| crystal | symmetry | system | method | remark | effective mass of electrons [m₀] |
|---|---|---|---|---|---|
| triclinic Al3InP2AsSb | P1 | - | r2SCAN meta-GGA | doubtful | 0.27 |
| tetragonal barium gold fluoride (BaAu2F12) | P-4m2 | - | r2SCAN+rVV10 | - | 1.60 |
| orthorhombic silver aluminum fluoride (Ag2AlF5) | Cmcm | - | r2SCAN meta-GGA | - | 0.55 |
| HfTi3O8 | Immm | +1.6% uniaxial strain along [100] | GFN1-xTB (tight binding) | doubtful | 1.35 |
| PrB3O6 | C2/c | - | r2SCAN meta-GGA | - | 2.40 |
| rhombohedral tungsten molybdenum oxide (WMoO6) | R3m | - | DFT-LDA | - | 0.85 |
| tetragonal potassium tetrachlorochromate(II) | P4/mmm | - | r2SCAN+U+rVV10 | - | 9.30 |
| rhombohedral Rb2Pa(BO3)2 | R-3m | - | r2SCAN meta-GGA | - | 2.00 |
| triclinic C22H24O6S2 | P-1 | - | r2SCAN+rVV10 | - | 8.90 |
| K2CuP | Cmcm | - | r2SCAN+rVV10 | - | 0.41 |
| tetragonal rubidium sodium copper oxide (RbNa2CuO2) | I4/mmm | - | r2SCAN meta-GGA | - | 0.71 |
| tetragonal germanium disulphide | P4_2/nmc | at 3 GPa | rVV10 | - | 0.18 |
| Gd2Te3 | Pnma | - | r2SCAN+rVV10 | - | 0.44 |
| tetragonal silver gallium ditelluride | I-42d | - | r2SCAN meta-GGA | - | 0.08 |
| tetragonal K2AsOF5 | I4mm | - | r2SCAN meta-GGA | - | 0.80 |
| orthorhombic Dy2SiO4Se | Pbcm | - | r2SCAN meta-GGA | - | 1.50 |
| tetragonal Zn2SiS4 | I-4 | - | r2SCAN+rVV10, without spin-orbit coupling, over all directions | - | 0.47 |
| monoclinic CaOF | C2/m | +3.6% biaxial strain in the (001) plane, other dimensions held | PBEsol+D3(BJ)-ATM | - | 1.21 |
| monoclinic scandium dioxide | C2/m | - | r2SCAN meta-GGA | - | 1.80 |
| triclinic V3W(PO4)6 | P1 | - | r2SCAN+U | - | 24.00 |
| Cs2TeBr4Cl2 | I4/mmm | - | r2SCAN+rVV10 | - | 0.49 |
| orthorhombic LiTiON | Pmmn | - | r2SCAN meta-GGA | - | 1.10 |
| C12H12Cu2O4S4 | P21/c | - | r2SCAN+rVV10 | - | 4.40 |
| monoclinic sodium cerium plutonium sulfide (Na2CePuS4) | P2/m | - | r2SCAN meta-GGA | - | 18.00 |
| rhombohedral COSe | R3m | +4.5% biaxial strain in the (10-10) plane, other dimensions held | TASK | doubtful | 3.87 |
| tetragonal CuAl3N2S2 | P-4m2 | - | LAK | - | 0.39 |
| triclinic C16H11NO | P-1 | - | r2SCAN+rVV10 | - | 2.10 |
| triclinic C16H8N2 | P-1 | at 4 GPa | SCC-DFTB+LJ (tight binding) | doubtful | 4.93 |
| trigonal francium lanthanum niobium oxide (Fr3LaNb2O8) | P-3m1 | - | r2SCAN meta-GGA | - | 0.42 |
| rhombohedral magnesium lanthanum tantalum oxide (Mg2LaTaO6) | R-3 | - | r2SCAN+rVV10 | doubtful | 1.20 |
| trigonal hafnium titanium sulfide (HfTi2S6) | P-31m | - | r2SCAN+rVV10 | - | 0.74 |
| ZnBiInS4 | Imma | - | DFT (PBEsol) | - | 0.23 |